Simulation summary

formula  system  functional  remark  mixing enthalpy ΔH_mix with respect to As2Se3 and As2S3 in the same 2D structure [meV/atom]
As2Se2S  2D slab  DFT-LDA  doubtful: it includes the strain energy of another functional's geometry  -6.558